At the r²SCAN+U+rVV10 level, V2HgTlBr8 in P1 shows a magnetic moment of 0.25 μB per atom.

At the r²SCAN level, Cu3Au-type Ni3Pt (+1.5% biaxial strain in the (001) plane) shows a magnetic moment of 0.72 μB per atom. Measurements on unstrained Ni3Pt (Cu3Au type, Pm-3m) find a saturation moment per atom of 0.415 μB (0 K, ordered state).

According to r²SCAN+U, CaFe2Sb2(PO4)6 in R-3 has a magnetic moment of 0.00 μB per atom.

According to r²SCAN+rVV10, SnSe (tin selenide) in R3m has a magnetic moment of 0.00 μB per atom.

According to r²SCAN+rVV10, Co2Ni2CuRu2 in Pm has a magnetic moment of 0.95 μB per atom.

At the PBEsol level, NbVO4 in Cmm2 shows a magnetic moment of 0.30 μB per atom.

According to r²SCAN, RuNiSrP2 in I-4m2 has a magnetic moment of 0.11 μB per atom.

At the r²SCAN level, Sm2RhGe3 in Fmmm (remark: 4f moments left out) shows a magnetic moment of 0.00 μB per atom.